Computed values

monoclinic ZnSb2 (#14); DFT (PBEsol); unit cell volume (24 atoms): 729.2 Å³
trigonal ordered In0.25Ga0.75S (#156); PBE+D3(BJ); unit cell volume: 181.7 Å³; number of atoms in the cell: 8
tetragonal Ti2Ru2CoCuAl2 (#115); hybrid DFT (HSE06); unit cell volume: 105.8 Å³; number of atoms in the cell: 8
Ti5Ni3 (P4/mmm); MACE-MPA-0 (machine-learned potential); unit cell volume: 115.9 Å³; number of formula units Z: 1
Cd3S2Te (C2/m); DFT (r2SCAN); unit cell volume: 553.8 Å³; number of formula units Z: 4
tetragonal CrPt9Ag2 (#123); MACE-MPA-0 (machine-learned potential); unit cell volume: 186.9 Å³; number of formula units Z: 1
monoclinic BaZn2 (#15); BEEF-vdW; unit cell volume (Z = 4): 332.6 Å³
orthorhombic CuSe3Br (#53); revPBE+D3; unit cell volume: 459.2 Å³; number of atoms in the cell: 20
monoclinic NaSr2AcTe2Se2 (#10); MACE-MPA-0 (machine-learned potential); unit cell volume: 272.4 Å³; number of atoms in the cell: 8
Ti6HfAl (P-6m2); PET-OMat-S (machine-learned potential); unit cell volume (Z = 1): 142.3 Å³; volume per atom: 17.79 Å³
rhombohedral BaHgTe2 (#166); DFT (PBEsol); unit cell volume (hexagonal axes): 413.0 Å³; number of atoms in the cell: 12; volume per atom: 34.42 Å³
triclinic SrPb5Cu2S7 (#1); DFT (r2SCAN); unit cell volume: 367.8 Å³; number of formula units Z: 1
Sr3P4 (Fdd2); r2SCAN+rVV10; unit cell volume (Z = 8): 1441 Å³
monoclinic ordered In0.5Ga0.25Al0.25N (#8); DFT (r2SCAN); unit cell volume: 209.2 Å³; number of atoms in the cell: 16
NiSi (Immm); DFT (r2SCAN); unit cell volume (24 atoms): 300.0 Å³
HfCo6Si2Ge4 (P-6m2); MACE-MPA-0 (machine-learned potential); unit cell volume: 167.6 Å³; number of atoms in the cell: 13
tetragonal SbGa2AlN4 (#111); DFT (PBEsol); unit cell volume: 102.2 Å³; number of formula units Z: 1
monoclinic Rb2Zn2OSe2 (#12); DFT (PBEsol); unit cell volume (14 atoms): 328.1 Å³; volume per atom: 23.44 Å³
tetragonal SrCaFeO3Cl (#129); DFT (r2SCAN); unit cell volume: 208.6 Å³; number of atoms in the cell: 14
tetragonal NiAlNO (#129); DFT (PBEsol); unit cell volume (8 atoms): 83.37 Å³
ZrW3O8 (P1); SevenNet-0 (machine-learned potential) (remark: doubtful: it relaxed to a cell whose proportions differ from the given one's by over 8%); unit cell volume: 142.8 Å³; number of atoms in the cell: 12; volume per atom: 11.90 Å³
hexagonal NiCu15 (#187); DFT (r2SCAN); unit cell volume: 182.1 Å³; number of formula units Z: 1; volume per atom: 11.38 Å³
cubic Ra2LuSbO6 (#225); DFT (r2SCAN); unit cell volume: 604.8 Å³; number of atoms in the cell: 40
TiPt2Cu (I4/mmm); DFT (r2SCAN); unit cell volume: 113.8 Å³; number of formula units Z: 2
NiO (R-3m); hybrid DFT (HSE06); unit cell volume (hexagonal axes): 54.58 Å³; number of formula units Z: 3
orthorhombic La4N3F (#65); DFT (r2SCAN); unit cell volume: 292.6 Å³; number of formula units Z: 2
tetragonal AgTlTe2 (#119); DFT (r2SCAN); unit cell volume (8 atoms): 239.8 Å³
monoclinic Fe3RuPt8 (#12); SevenNet-l3i5 (machine-learned potential) (remark: not the ground state; doubtful: it relaxed to a cell whose proportions differ from the given one's by over 8%); unit cell volume (24 atoms): 347.5 Å³; volume per atom: 14.48 Å³
monoclinic Lu6O3N2 (#12); PET-MAD-S 1.6 (machine-learned potential); unit cell volume: 319.9 Å³; number of atoms in the cell: 22; volume per atom: 14.54 Å³
fluorite-type SrCl2 (Fm-3m); DFT (PBEsol); unit cell volume (12 atoms): 330.6 Å³
orthorhombic VNbSiGe (#25); DFT (r2SCAN); unit cell volume: 60.57 Å³; number of atoms in the cell: 4
tetragonal Ti3HfCN3 (#123); DFT (PBEsol); unit cell volume (Z = 1): 81.05 Å³; volume per atom: 10.13 Å³